crystal, space group, method, result
PbSn3Te4, Cmmm, HSE06 + SOC, σaa/τ at zero doping and T = 300 K 0.81 ×10¹⁸ per Ω m s; σaa/τ at zero doping and T = 600 K 2.5 ×10¹⁸ per Ω m s; σaa/τ at zero doping and T = 900 K 5.7 ×10¹⁸ per Ω m s; undoped conductivity σ along lattice vector b divided by scattering time τ at 300 K 0.69 ×10¹⁸ per Ω m s; undoped conductivity σ along lattice vector b divided by scattering time τ at 600 K 2.1 ×10¹⁸ per Ω m s; undoped conductivity σ along lattice vector b divided by scattering time τ at 900 K 4.7 ×10¹⁸ per Ω m s
cristobalite-like GeSe2, I-42d, r²SCAN + SOC, undoped conductivity σ divided by scattering time τ at 900 K 0.00014 ×10¹⁸ per Ω m s
CaYCuSe2S, Cmcm, r²SCAN + SOC, σaa/τ at zero doping and T = 600 K 2.2e-05 ×10¹⁸ per Ω m s; σaa/τ at zero doping and T = 900 K 0.0032 ×10¹⁸ per Ω m s; undoped conductivity σ along lattice vector b divided by scattering time τ at 600 K 1.1e-05 ×10¹⁸ per Ω m s; undoped conductivity σ along lattice vector b divided by scattering time τ at 900 K 0.0015 ×10¹⁸ per Ω m s; intrinsic c-axis conductivity normalised by the relaxation time τ at 600 K 1e-05 ×10¹⁸ per Ω m s; intrinsic c-axis conductivity normalised by the relaxation time τ at 900 K 0.0012 ×10¹⁸ per Ω m s
BiGaO2S, P4mm, r²SCAN + SOC, undoped conductivity σ divided by scattering time τ at 900 K 0.00019 ×10¹⁸ per Ω m s